r2SCAN meta-GGA predicts that La2Pt4Ge3As (#115) has an electronic density of states at the Fermi level N(E_F) of 0.61 per eV per atom.
r2SCAN with HSE06 band edges gives Li on Zn's site in Cu2ZnSnSe3S (P1) (in the growth that favours it most) a formation energy E_f of the defect with charge 0 for a Fermi level at the top of the valence band of 0.61 eV and a formation energy E_f of the defect with charge -1 for a Fermi level at the top of the valence band of 0.65 eV.
r2SCAN meta-GGA predicts that Sc6GaS4 (#63) has an unscreened intraband plasma energy of 2.37 eV, a lowest principal unscreened plasma frequency of 1.88 eV, a lowest plasmon frequency of 18.25 eV, a plasmonic quality factor −ε_1/ε_2 at 633 nm of 0.38, a solar absorptance α_s (opaque) of 45 % and a visible light transmission (VLT) through a 10 nm film of 44 %.
HSE06 hybrid DFT predicts that Pd2VTe6 (Pnnm) has a calculated E_gap of 0.00 eV.
r2SCAN meta-GGA gives YFePt6 (#123) a C11 of 281 GPa, a C12 of 176 GPa, a C13 of 174 GPa, a C33 of 290 GPa, a C44 of 104 GPa and a C66 of 98.1 GPa.
r2SCAN meta-GGA predicts that TmPdSn (#189) has a mean Tm on-site force constant of 91 N/m, a mean Pd on-site force constant of 97 N/m and a mean Sn on-site force constant of 125 N/m.
r2SCAN meta-GGA gives BaSrCeHfO6 (#2) a compression modulus of 140 GPa.
r2SCAN meta-GGA predicts that CoNi3Pd (P21/m) has a mean Co Bader volume of 10.7 Å^3, a mean Ni Bader volume of 10.9 Å^3 and a mean Pd Bader volume of 14.8 Å^3.
r2SCAN meta-GGA predicts that Sc3SiS2 (#71) has a C11 of 170 GPa, a C12 of 33.8 GPa, a C13 of 72.2 GPa, a C22 of 227 GPa, a C23 of 32.3 GPa and a C33 of 174 GPa.
r2SCAN meta-GGA predicts that Cr2Ru (#227) has a volume per atom of 12.0 Å^3/atom.
r2SCAN meta-GGA gives Nb3CrFe8 (#160) a mean Nb Bader volume of 14.9 Å^3, a mean Cr Bader volume of 12.6 Å^3 and a mean Fe Bader volume of 12.9 Å^3.
r2SCAN meta-GGA predicts that NaSrZn2F8 (I-4) has an absolute value of eQV_zz/h at the strontium nucleus of 5.71 MHz and a highest Sr NQR frequency of 0.951 MHz.
r2SCAN+SOC predicts that Ru2CrSb (#225) has a MAE per unit volume of 2.02 MJ/m³ and an E_MAE of 0.76 meV per magnetic atom.
r2SCAN meta-GGA predicts that La2IrPdGe4 (#38) has a plasma frequency of 4.15 eV, an rms electron group velocity at E_F of 5.31 ×10⁵ m/s, an electrical resistivity times electron MFP of 16.4 ×10⁻¹⁶ Ω m², a min. plasma freq. of 2.26 eV, a maximum plasma frequency of 4.85 eV and a ρλ along the most favorable axis of 12.4 ×10⁻¹⁶ Ω m².
r2SCAN shifted to the HSE06 gap predicts that Ag2Se2O7 (#14) has a calculated optical absorption onset relative to E_g of 0.67 eV, an energy at which direct absorption first reaches 10 per micrometre of 3.26 eV, an α at 589 nm (direct transitions only) of 0.00 per μm and a η_max of an ideal 0.5 μm thick solar cell (direct transitions only) of 8.7 %.
HSE06+SOC predicts that electrons in the conduction band of Zr2FePdBi2 (#122) has a highest power factor normalised by the relaxation time at room temperature with a Seebeck coefficient of magnitude no less than 100 microvolts per K of 6.4 ×10¹⁰ W/(m K² s).
DFT-LDA predicts that SrCu4Sb2 (#166) has a lowest optical phonon frequency at Γ (imaginary shown as negative) of 39.20 cm-1.
r2SCAN+D4 predicts that Li4LaTe4 (#164) has a volume per atom of 27.4 Å^3/atom.
r2SCAN shifted to the HSE06 gap predicts that RbCuCl3 (#15) has a static refractive index n(0) of 1.78, an electronic dielectric constant of 3.17, an index of refraction at 589 nm of 1.85, a double refraction at long wavelengths of 0.133, an optical anisotropy Δn (589 nm) of 0.185 and an Abbe number (ν_d) of 9.6.
r2SCAN+rVV10 predicts that TiTe3 (Cmcm) has an ε′(633 nm) of 9.1 and an ε_2 at 633 nm of 14.
r2SCAN+rVV10 gives C10H12F6FeN4O6S2 (#2) a separation of the two highest valence bands in the VBM spin channel of 2.83 eV and an energy spacing ΔE between the α- and β-spin valence-band tops of 1.52 eV.
r2SCAN+U gives NiPtO3 (#148) (temperature: 300) a Γ_4ph/Γ_total of heat-carrying phonons at room temperature (r2SCAN+U, BTE) of 4.2 % and a mean free path at which the normalized cumulative κ_ph reaches 0.5 at room temperature in r²SCAN+U BTE calculations of 130.6 nm.
r2SCAN+rVV10 predicts that CsScSnI6 (#149) has a density of states effective mass for electrons of 20 m_0, an effective density of states for electrons at room temperature of 2.2e+21 per cm³, a gap to the next-higher conduction band of 0.00 eV, a m_h* of 7.3 m_0, a density of states effective mass of holes of 14 m_0 and a valence-band effective DOS at room temperature of 1.3e+21 per cm³.
HSE06 hybrid DFT gives Li8PtO6 (#148) an electronic dielectric constant of 3.54, an index of refraction (n) of 1.88, a birefringence δ of 0.020, a sub-bandgap reflectance of 0.094 and an electronic polarizability α_e of 13.7 Å³ per formula unit.
r2SCAN meta-GGA gives CuAmF6 (Fm-3m) a hull distance of 17 meV per atom, a cohesive energy E_c of 4.30 eV per atom, a density ρ of 4.93 g cm⁻³ and a ΔE_f with SOC of -2.913 eV per atom.
r2SCAN meta-GGA gives ZrMoAl (#38) a volume per atom of 17.9 Å^3/atom.
r2SCAN meta-GGA predicts that Y6Rh5Pt (Cmmm) has a minimum Y–Rh interatomic distance of 2.94 Å and a minimum Y–Pt interatomic distance of 2.97 Å.
r2SCAN+rVV10 gives Ba2CaAg3Sb4 (P-4m2) an electronic density of states at the Fermi level N(E_F) of 0.12 per eV per atom.
r2SCAN meta-GGA predicts that NaCd2ScF8 (#65) has a density of states effective mass for electrons of 0.60 m_0, an effective density of states for electrons at room temperature of 1.2e+19 per cm³, a gap to the next-higher conduction band of 1.63 eV, a m_h* of 4.4 m_0, a density of states effective mass of holes of 12 m_0 and a valence-band effective DOS at room temperature of 1.1e+21 per cm³.
r2SCAN meta-GGA gives Pd5CuAg2 (I4/mmm) a lightness (L*) of 82, a redness (a*) of 1, a CIELAB yellow-blue coordinate b* of 6 and a C* (CIELAB color) of 6.
r2SCAN meta-GGA gives CdCo2Se4 (Fd-3m) a density of states effective mass for electrons of 1.6 m_0, an effective density of states for electrons at room temperature of 5e+19 per cm³, a gap to the next-higher conduction band of 0.00 eV, a m_h* of 2.1 m_0, a density of states effective mass of holes of 5.5 m_0 and a valence-band effective DOS at room temperature of 3.2e+20 per cm³.
r2SCAN shifted to the HSE06 gap predicts that LiPdIrF6 (#163) has a calculated optical absorption onset relative to E_g of 0.03 eV, an energy at which direct absorption first reaches 10 per micrometre of 2.54 eV and an α at 589 nm (direct transitions only) of 0.00 per μm.